Computed values

With AMSET without the carriers' screening of phonons (r2SCAN's bands fitted to HSE06's, with spin-orbit coupling), we obtain for wurtzite ZnS [No. 186] a hole mobility at 600 K (AMSET) of 8 cm²/Vs, a peak thermoelectric power factor (PF) for holes calculated with AMSET at 600 K of 13.2 μW/(cm K²), a S (AMSET, p = 10¹⁹ cm⁻³, T = 600 K) of 454 μV K⁻¹, a ZT_max (p-type, T = 600 K, κph assumed) of 0.45, an AMSET hole mobility along the second-best axis at 600 K of 9 cm²/Vs and a hole POP scattering rate at 600 K (undoped crystal) of 189.8 per ps. With AMSET without the carriers' screening of phonons (r2SCAN's bands fitted to HSE06's, with spin-orbit coupling), we obtain for In2 S1 Te2 [No. 9] a hole mobility at 600 K (AMSET) of 9 cm²/Vs, a peak thermoelectric power factor (PF) for holes calculated with AMSET at 600 K of 6.3 μW/(cm K²), a S (AMSET, p = 10¹⁹ cm⁻³, T = 600 K) of 388 μV K⁻¹, a ZT_max (p-type, T = 600 K, κph assumed) of 0.29, an AMSET hole mobility along the second-best axis at 600 K of 8 cm²/Vs and a hole POP scattering rate at 600 K (undoped crystal) of 221.3 per ps. Calculations on Hg1 In2 Te4 [No. 111] (temperature: 600, bands: hse06, carriers: holes, doping: 19) with AMSET without the carriers' screening of phonons (r2SCAN's bands fitted to HSE06's, with spin-orbit coupling) yield a hole mobility at 600 K (AMSET) of 18 cm²/Vs, an AMSET hole mobility along the second-best axis at 600 K of 18 cm²/Vs, a fraction of hole scattering due to polar phonons in the pure crystal at 600 K of 91 %, a hole POP scattering rate at 600 K (undoped crystal) of 125.4 per ps, a hole mobility at p = 10¹⁹ cm⁻³ and 600 K (AMSET) of 16 cm²/Vs and a p-type conductivity at p = 10¹⁹ cm⁻³ and 600 K (AMSET) of 26 S/cm.